Crystal; Symmetry; System; Theory; Remark; Result
Ta2CaBaO7; Immm; -; HSE; -; "electronic part of the relative permittivity (ε_el) 4.01; refractive index 2.00; birefringence Δn 0.038; R (below E_g) 0.112; electronic dipole polarizability 18.5 Å³ per formula unit"
Sn16Zn8Cd7IrSb32; P-4; -; r2SCAN+rVV10; -; "density 5.84 g/cm^3; decomposition energy (negative if stable) 45 meV per atom; cohesive energy 2.78 eV atom⁻¹; total DOS at the Fermi energy 0.17 per eV per atom"
Ga2Sr2O5; Pbca; -; r²SCAN; -; "κ-weighted median phonon MFP (r2SCAN, BTE, 300 K) 41.7 nm; r2SCAN-BTE orientationally averaged lattice thermal conductivity at 300 K in the isotopically pure limit 2.39 W m⁻¹ K⁻¹; τ_4ph⁻¹/τ_tot⁻¹ for heat-carrying modes (r2SCAN-BTE, T = 300 K) 12.3 %"
Ni5Pd4; Immm; -; r²SCAN; -; "largest local moment 1.06 Bohr magnetons; saturation magnetisation μ_0M_s 0.57 T; magnitude of the spin polarisation P at the Fermi energy 70 %; FM stabilisation energy against the most favourable competing order 25 meV per magnetic atom"
La8Ge3Se4S; R-3m; -; r2SCAN+rVV10; -; "ε_2 at 3 eV excluding the intraband (Drude) term 6.5; ε_2 at 5 eV excluding the intraband (Drude) term 7.1"
Y3CF3; R-3; -; r²SCAN; -; "saturation magnetisation μ_0M_s 0.028 T; degree of spin polarisation at the Fermi energy 16 %"
Ir3ScLa2Ge4; P-4m2; -; r²SCAN; -; "La 5d projected DOS at the Fermi level (states/eV per La atom) 0.51; La 4f projected DOS at the Fermi level (states/eV per La atom) 0.12; Sc 3d projected DOS at the Fermi level (states/eV per Sc atom) 0.61; Ir 5d projected DOS at the Fermi level (states/eV per Ir atom) 0.59; Ge 4s projected DOS at the Fermi level (states/eV per Ge atom) 0.043; Ge 4p projected DOS at the Fermi level (states/eV per Ge atom) 0.38"
SrCm2O4; Cmcm; -; r²SCAN; -; "average Sr Bader charge 1.59 e; mean net Bader charge per curium atom 2.02 e; average O Bader charge -1.40 e"
CuPt-ordered AlGaAs2; -; antisite arsenic on the aluminum sublattice (AsAl); r2SCAN with HSE06 band edges; -; "number of unpaired electrons in the +2 charge state 0.00; number of unpaired electrons in the +1 charge state 1; number of unpaired electrons in the 0 charge state 0.00"
Mg2SnGeP4; I-4; electrons; r2SCAN with spin–orbit coupling; -; "maximum S²σ/τ at 300 K 15 ×10¹⁰ W/(m K² s); maximum S²σ/τ at 600 K 48 ×10¹⁰ W/(m K² s); maximum S²σ/τ at 900 K 80 ×10¹⁰ W/(m K² s)"
AmO2; Fm-3m; -; AM05+U; doubtful; "near-Fermi-level density of states (DOS, window half-width ≈ 0.2 eV) 0.545 states/eV per atom; ⟨v_F⟩ 3.199 10⁵ m/s; spin polarization P close to the Fermi level 100 %"
CaLaAu10; Pmmm; -; r²SCAN; -; "lightness (L*) 79; CIE 1976 a* coordinate 9; b* (CIELAB color) 8; chroma (C*_ab) 12"
GaZn2Pt4Ti; P4/mmm; -; r²SCAN; -; "ε_2 at 0.5 eV excluding the intraband (Drude) term 30; ε_2 at 0.75 eV excluding the intraband (Drude) term 24; ε_2 at 1 eV excluding the intraband (Drude) term 34; ε_2 at 1.25 eV excluding the intraband (Drude) term 26; ε_2 at 1.5 eV excluding the intraband (Drude) term 21; ε_2 at 2 eV excluding the intraband (Drude) term 19"
NpLa3O6Cl3; P63/m; -; r²SCAN; -; electron effective mass m* 4.20 m_0
Al4CoFe; P4/mmm; -; r²SCAN; -; magnetization M 0.0 μB/atom
SrSiO2(OH)2; Fdd2; -; HSE; -; calculated E_g 6.9 eV